{"compound": "orthorhombic NbPd2", "space_group": "Immm", "method": "r2SCAN, quasi-harmonic to first order", "r²SCAN orientation-averaged coefficient of linear thermal expansion at room temperature [×10⁻⁶ K⁻¹]": 9.6, "r2SCAN average linear TEC in the range 300–1000 K [×10⁻⁶ K⁻¹]": 10.0, "r2SCAN-calculated mean Grüneisen constant at room temperature": 2.30, "constant-volume thermal pressure coefficient at room temperature from the r2SCAN functional [MPa/K]": 5.92}